Simulation summary

* C4H12CuN8 (P-1): r2SCAN+rVV10 zz component of the Cu electric-field-gradient tensor in its principal axis system -9.01 ×10²¹ V/m², Cu quadrupolar asymmetry parameter η_Q 0.12, magnitude of the Cu quadrupole coupling constant 47.9 MHz, Cu NQR frequency ν_NQR (highest line) 24.0 MHz
* SnCoLa4Sb (Cmcm, #63): r2SCAN minimum La–Co interatomic distance 2.50 Å, minimum La–Sn interatomic distance 3.27 Å, minimum La–Sb interatomic distance 3.31 Å
* Ca3SeS2 (P-3m1, #164), F_S defect, under the most favorable growth conditions for the defect: r2SCAN with HSE06 band edges ΔE_f(q = +1) with the Fermi energy at the VBM -1.74 eV, ΔE_f(q = 0) with the Fermi energy at the VBM 1.32 eV
* InK6Te4Cl (P6_3mc, #186): r2SCAN+rVV10 DOS effective mass m_d* of the conduction band 0.37 m₀, N_C (300 K) 5.6e+18 cm⁻³, energy distance from the lowest conduction band to the next 0.34 eV, hole mass 1.3 m₀, density-of-states mass m_d* for holes 1.5 m₀, effective density of states at the valence band edge at 300 K 4.8e+19 cm⁻³